First-principles data

When the (102) surface of ScAl3N4 [I-42m] is calculated with r2SCAN meta-GGA, the surface energy is 2.0 J/m2.
When a VTaK2N4(001) slab [Pbca] is calculated with r2SCAN meta-GGA, the surface energy is 1.4 J/m2.
We ran r2SCAN meta-GGA on a Sc2O(10-11) slab [P-3m1] and found that its surface energy is 1.4 J/m2.
When a Hf3P(113) slab [Cmcm] is calculated with r2SCAN meta-GGA, the surface energy is 2.1 J/m2.
We ran r2SCAN+U+rVV10 on a LaNi4As3O12(001) slab [P1] (remark: may be polar) and found that its surface energy is 1.0 J/m2.
When the (201) surface of SrPd4Si2 [P42/mnm] is calculated with r2SCAN meta-GGA, the surface energy is 1.2 J/m2.
We ran HSEsol on the (001) surface of Rh5In6 [Immm] (6.8 Å film) (remark: doubtful: it includes the strain energy of another functional's geometry) and found that its surface energy is 1.4 J/m2.
When an AgAlS2O8(001) slab [C2/m] (top layer a half layer of Ag, then O) is calculated with r2SCAN meta-GGA, the surface energy is 0.4 J/m2.
When the (121) surface of DyCoO3 [Pnma] (no spin) is calculated with r2SCAN+U, the surface energy is 1.8 J/m2.
When the (001) surface of Ba2AlSbS2 [Pnma] is calculated with r2SCAN meta-GGA, the surface energy is 0.4 J/m2.
We ran r2SCAN+rVV10 on a SnZnCs2S4(001) slab [Fddd] and found that its surface energy is 0.2 J/m2.
When the (100) surface of Hf2CuGe [P21/m] (9.9 Å film) is calculated with HSEsol (remark: doubtful: it includes the strain energy of another functional's geometry), the surface energy is 1.9 J/m2.
When a cubic calcium metatantalate(201) slab is calculated with r2SCAN meta-GGA, the surface energy is 1.4 J/m2.
When a rutile rhodium(IV) oxide(100) slab (top layer O, then Rh) is calculated with r2SCAN meta-GGA, the surface energy is 1.9 J/m2.
When an Y4N2Te3(001) slab [P21/c] (top layer Te, then 2 Te) is calculated with r2SCAN+rVV10, the surface energy is 0.7 J/m2.
We ran PET-MAD-S 1.6 (machine-learned potential) on a Sr2P(11-20) slab [R-3m] (4.5 Å film) and found that its surface energy is 0.6 J/m2.
When a GaCu2Ti3(110) slab [P4/mmm] (5.9 Å film) is calculated with HSE06 hybrid DFT (remark: doubtful: it includes the strain energy of another functional's geometry), the surface energy is 1.8 J/m2.
When a ZrCaSe2(10-14) slab [R-3m] is calculated with r2SCAN meta-GGA, the surface energy is 0.5 J/m2.
We ran r2SCAN meta-GGA on a Ga2InScS6(10-11) slab [P31] and found that its surface energy is 0.5 J/m2.
When a Mg3Y3N5(10-17) slab [P63/mmc] is calculated with r2SCAN meta-GGA (remark: may be polar), the surface energy is 2.0 J/m2.
We ran DFT (PBEsol) on a Cu2AsCl(11-20) slab [P3m1] (10.0 Å film) and found that its surface energy is 0.1 J/m2.
We ran r2SCAN meta-GGA on a GaAgBa2O4(110) slab [P4/mmm] (remark: may be polar) and found that its surface energy is 1.5 J/m2.
When an Ir2RuGe7(112) slab [I4/mmm] is calculated with r2SCAN meta-GGA, the surface energy is 1.1 J/m2.
When a CuPt7Rh16(10-1) slab [Cm] is calculated with r2SCAN meta-GGA, the surface energy is 2.5 J/m2.
We ran r2SCAN+U+rVV10 on a TiFeSbO6(100) slab [P42nm] and found that its surface energy is 1.4 J/m2.
When a W3Ta5(110) slab [P4/mmm] (11.4 Å film) is calculated with HSE06 hybrid DFT (remark: doubtful: it includes the strain energy of another functional's geometry), the surface energy is 3.0 J/m2.
When the (101) surface of La3Ta2N6 [I4/mmm] (4.0 Å film) is calculated with r2SCAN+SOC (remark: doubtful: it includes the strain energy of another functional's geometry), the surface energy is 1.3 J/m2.
We ran r2SCAN meta-GGA on an IrMn3Nb2(10-10) slab [P63/mmc] and found that its surface energy is 2.2 J/m2.
When a Zn2CdCaF8(114) slab [I-4] is calculated with r2SCAN meta-GGA, the surface energy is 0.7 J/m2.
When a BeCaO2(02-21) slab [P3121] is calculated with r2SCAN meta-GGA, the surface energy is 1.4 J/m2.
When a Ni3CoMg2(10-10) slab [P63/mmc] is calculated with r2SCAN meta-GGA, the surface energy is 1.6 J/m2.
We ran r2SCAN meta-GGA on an YCsSe2(10-17) slab [R-3m] and found that its surface energy is 0.4 J/m2.